Simulation summary

* RbNa2Au3Bi2 (R-3m, no. 166): r2SCAN+rVV10 net moment per formula unit 0.00 μB
* BaMg4SiAs2 (P4/mmm, no. 123): r2SCAN+rVV10 net moment per formula unit 0.00 μB
* FePtPd3Ni3 (P-4m2, no. 115): LDA (VWN) (remark: another spin order may be lower) net moment per formula unit 6.29 μB
* Sr2PdSiC6 (R3m): DFT (PBEsol) net moment per formula unit 0.00 μB
* Mo4PtB4 (P-4m2, no. 115): DFT (PBE) net moment per formula unit 0.00 μB
* Na2MgSnS4 (I-4, no. 82): DFT (r2SCAN) net moment per formula unit 0.00 μB
* Y3Co4Ge4 (Immm, no. 71): DFT (r2SCAN) net moment per formula unit 0.00 μB
* ZnIn2Te4 (I-4): DFT (r2SCAN) net moment per formula unit 0.00 μB
* CoAu7 (Fm-3m, no. 225): DFT (r2SCAN) (remark: not the ground state; doubtful) net moment per formula unit 2.10 μB
* CuGe2O5 (Pmc21, no. 26): hybrid DFT (HSE06) net moment per formula unit 0.00 μB
* Sr3ZnSe4 (P-43m, no. 215): r2SCAN+rVV10 net moment per formula unit 0.00 μB
* Zn2SnO4 (Pbam, no. 55): DFT (r2SCAN) net moment per formula unit 0.00 μB
* Cs2KAs (P213, no. 198): DFT (PBE) net moment per formula unit 0.00 μB
* Ni2Ti2N3F3 (R3): SCAN (remark: another spin order may be lower) net moment per formula unit 4.00 μB
* Dy2CuGe2O8 (Cm, no. 8): DFT (r2SCAN) (remark: 4f moments left out) net moment per formula unit 0.00 μB
* Rb2VBr2I4 (I4/mmm, no. 139): WC (remark: another spin order may be lower) net moment per formula unit 1.00 μB
* Li3Mn2Si (Fd-3m, no. 227): DFT (PBE) (remark: another spin order may be lower) net moment per formula unit 6.08 μB
* LaNdRhIrO6 (Cm, no. 8): DFT (r2SCAN) (remark: 4f moments left out) net moment per formula unit 0.00 μB
* Hf6PbBi (Pm-3, no. 200): DFT (PBEsol) net moment per formula unit 0.00 μB
* Sr5Au4 (P21/c, no. 14): DFT (PBEsol) net moment per formula unit 0.00 μB
* CsSrF3 (Pm-3m, no. 221): r2SCAN0 net moment per formula unit 0.00 μB
* Pb2TaF9 (P213): r2SCAN+rVV10 net moment per formula unit 0.00 μB
* IrTl2BiO8 (Cmmm, no. 65): AM05 (remark: another spin order may be lower) net moment per formula unit 1.23 μB
* B2 NiMn (Pm-3m): DFT (PBEsol) net moment per formula unit 4.29 μB
* BaGaON (Cmce): DFT (r2SCAN) net moment per formula unit 0.00 μB
* NiPtPd4Tl2 (Cmmm): SOGGA (remark: another spin order may be lower) net moment per formula unit 0.78 μB
* Sr2La2O5 (Cmce, no. 64): DFT (r2SCAN) net moment per formula unit 0.00 μB
* Tl4CaF6 (R-3c, no. 167): DFT (r2SCAN) net moment per formula unit 0.00 μB
* Pd5Ga3 (Pbam, no. 55): DFT (r2SCAN) net moment per formula unit 0.00 μB
* Ba2InTaS6 (P21/c, no. 14): DFT (r2SCAN) net moment per formula unit 0.00 μB
* AlWO2Cl4 (Cmcm, no. 63): r2SCAN+U+rVV10 (remark: the magnetic order is undecided) net moment per formula unit 1.00 μB
* Na5YO4 (Pbca, no. 61): DFT (r2SCAN) net moment per formula unit 0.00 μB